Crystal  Space group  Functional  ΔEf [eV/atom]  measured
orthorhombic CuAg2I3  Cmc2_1  r²SCAN+rVV10  -0.22  -
La3As2Se  Immm  r²SCAN+rVV10  -2.04  -
orthorhombic Ga9Ir2Y3  Immm  r²SCAN  -0.69  -
AuAgCl6  R-3  PBEsol  -0.26  -
MgY2HfO6  R-3  r²SCAN  -3.67  -
monoclinic GaCs6Sb3  P2_1/m  r²SCAN+rVV10  -0.63  -
triclinic C4H15B11Br6Sn  P-1  rVV10  -0.33  -
monoclinic CrAg2CaF8  P2/m  r²SCAN+U  -2.58  -
Ti2Pd2GeSi  R3m  r²SCAN  -0.69  -
ZrIr  Pm-3m  HSE06  -0.89  -
tetragonal Al2GaY  P4/mmm  r²SCAN  -0.46  -
CsGeO6I  P312  WC  -1.03  -
monoclinic Cd2Ge2Sb3N  C2  r²SCAN  0.10  -
cubic HfSb  Fm-3m  PBEsol  -0.36  -
trigonal VPbKCl6  P312  r²SCAN+U+rVV10  -1.60  -
rhombohedral Mo3CrZrHf  R3m  r²SCAN  -0.07  -
AlHf3C2 MAX phase  P6_3/mmc  r²SCAN+rVV10  -0.93  -
hexagonal YAlO3  P63/mmc  r²SCAN0  -3.59  YAlO3 (perovskite, Pnma): formation enthalpy -1813.4 kJ/mol (298 K)
tetragonal Mn2Si  I4/mmm  r²SCAN  -0.20  -
monoclinic AuCs4IBrCl  P2/m  PBEsol  -1.43  -
Y4O  C2/c  r²SCAN  -1.23  -
monoclinic Pr2Te4O11  C2/c  revPBE+D3  -1.77  -
alpha-Bi2SeO5  -  optPBE-vdW  -1.30  formation enthalpy -884.5 kJ/mol (298.15 K, determinations scatter widely, none recommended, decomposition vapour pressure)
orthorhombic PdPt2Si  Fmmm  MACE-MPA-0 (machine-learned potential)  -0.52  -